BN5Si2Zn2 [C2] was studied in r2SCAN meta-GGA, where its volume of the unit cell equals 184.2 Å³ and its number of atoms in the cell equals 20.

Bi2GeSeTe3 [R3m] was studied in rVV10, where its volume of the unit cell (hexagonal axes, 21 atoms) equals 685.7 Å³.

Within PET-MAD-S 1.6 (machine-learned potential), BePPbSb [Cc] is found to have a volume of the unit cell of 395.9 Å³, a number of atoms in the cell of 16 and a volume per atom of 24.74 Å³.

Within PET-OMat-S (machine-learned potential), BeHg3Te4 [I-42m] is found to have a volume of the unit cell (16 atoms) of 522.6 Å³.

Within r2SCAN+SOC, Ag2AlBa2 [Immm] is found to have a volume of the unit cell of 305.7 Å³ and a number of formula units Z of 2.

AsCNbTi [P4/mmm] was studied in AM05, where its volume of the unit cell (4 atoms) equals 55.33 Å³.

Within r2SCAN meta-GGA, AlCo4Fe3 [P4/mmm] is found to have a volume of the unit cell (Z = 1) of 91.52 Å³ and a volume per atom of 11.44 Å³.

Within SG4, CaO4S [I4_1/amd] is found to have a volume of the unit cell of 298.0 Å³ and a number of formula units Z of 4.

Lu3Ru [Pnma] was studied in r2SCAN meta-GGA, where its volume of the unit cell equals 387.8 Å³, its number of atoms in the cell equals 16 and its volume per atom equals 24.24 Å³.

Ba2GeO2Te2 [P21/m] was studied in r2SCAN+rVV10, where its volume of the unit cell equals 363.4 Å³ and its number of atoms in the cell equals 14.

fcc Ir [Fm-3m] was studied in SCAN, where its volume of the unit cell (4 atoms) equals 54.33 Å³ and its volume per atom equals 13.58 Å³.

Within r2SCAN meta-GGA, Ga3NiZr3 [C2/m] is found to have a volume of the unit cell of 497.8 Å³, a number of atoms in the cell of 28 and a volume per atom of 17.78 Å³.

Within r2SCAN+U, Li2Ni5O10 [C2/m] is found to have a volume of the unit cell (Z = 2) of 333.2 Å³ and a volume per atom of 9.800 Å³.

K2Se3Sn [P-1] was studied in r2SCAN+rVV10, where its volume of the unit cell equals 390.4 Å³, its number of atoms in the cell equals 12 and its volume per atom equals 32.53 Å³.

zinc-blende InP [F-43m] was studied in r2SCAN+rVV10, where its volume of the unit cell equals 203.9 Å³ and its number of formula units Z equals 4.

Pb4S3Te [Cmmm] was studied in r2SCAN meta-GGA, where its volume of the unit cell equals 458.8 Å³ and its number of atoms in the cell equals 16.

AsCoS [Pca2_1] was studied in MACE-MPA-0 (machine-learned potential), where its volume of the unit cell equals 176.3 Å³ and its number of formula units Z equals 4.

NiPdPt2Si4 [Pm] was studied in r2SCAN meta-GGA, where its volume of the unit cell equals 114.0 Å³ and its number of atoms in the cell equals 8.

Nb2CoB2 [P4/mbm] was studied in r2SCAN meta-GGA, where its volume of the unit cell (10 atoms) equals 113.3 Å³ and its volume per atom equals 11.33 Å³.

Within DFT (PBEsol), Al3CoNi2 [P3m1] is found to have a volume of the unit cell (Z = 1) of 74.58 Å³.

Sb3ScSe4Te2 [Cm] was studied in rev-vdW-DF2, where its volume of the unit cell equals 571.7 Å³ and its number of atoms in the cell equals 20.

rock-salt ScSb [Fm-3m] was studied in DFT (PBEsol), where its volume of the unit cell equals 196.9 Å³, its number of formula units Z equals 4 and its volume per atom equals 24.61 Å³.

Within DFT (PBEsol), LaTiO2S [P4/mmm] is found to have a volume of the unit cell of 73.84 Å³ and a number of formula units Z of 1.

Within MACE-MPA-0 (machine-learned potential), InAlC [F-43m] is found to have a volume of the unit cell (12 atoms) of 190.8 Å³.